Computed values

crystal  space group  system  theory  remark  result
ScAlRh2  Fm-3m  on the lattice of ScZrRh2  PBEsol  -  lowest optical phonon at the zone centre (negative if imaginary) 135.2 cm⁻¹
hexagonal ordered Si0.5Sn0.5  P63mc  +2% biaxial strain in the (0001) plane, other dimensions held  PBEsol  -  lowest optical phonon at the zone centre (negative if imaginary) 28.40 cm⁻¹
orthorhombic ordered In0.6Ga0.4P0.6As0.4  Imm2  +1% biaxial strain in the (001) plane  PBEsol  -  lowest optical phonon at the zone centre (negative if imaginary) 49.06 cm⁻¹
tetragonal CaOs2As2  I4/mmm  -  PET-OMat-S (machine-learned potential)  -  lowest optical phonon at the zone centre (negative if imaginary) 90.80 cm⁻¹
hexagonal CdTe  -  +2% biaxial strain in the (11-20) plane  SevenNet-l3i5 (machine-learned potential)  -  lowest optical phonon at the zone centre (negative if imaginary) 28.02 cm⁻¹
tetragonal TiCuAl4  P4/mmm  -  EAM (force field)  doubtful: it relaxed to a cell whose proportions differ from the given one's by over 8%  lowest optical phonon at the zone centre (negative if imaginary) 83.39 cm⁻¹
monoclinic BeZn3Se4  Pm  +0.8% biaxial strain in the (010) plane  r2SCAN  -  lowest optical phonon at the zone centre (negative if imaginary) 58.78 cm⁻¹; mean electronic relative permittivity 6.115; long-wavelength refractive index (mean over directions) 2.473
monoclinic CsI2  C2/m  -1% biaxial strain in the (100) plane  PBEsol  -  lowest optical phonon at the zone centre (negative if imaginary) 13.04 cm⁻¹; mean electronic relative permittivity 4.702; long-wavelength refractive index (mean over directions) 2.168
CoPtSe4  P2/m  +3% uniaxial strain along [010], other dimensions held  rVV10  -  lowest optical phonon at the zone centre (negative if imaginary) 102.7 cm⁻¹
monoclinic Ta2Ti5  C2/m  -  SevenNet-0 (machine-learned potential)  -  lowest optical phonon at the zone centre (negative if imaginary) 58.20 cm⁻¹
MnP-type NiSi  Pnma  +1% biaxial strain in the (100) plane  r2SCAN  -  lowest optical phonon at the zone centre (negative if imaginary) 154.3 cm⁻¹
tetragonal TaNi  P4/nmm  -  PBEsol  -  lowest optical phonon at the zone centre (negative if imaginary) 140.8 cm⁻¹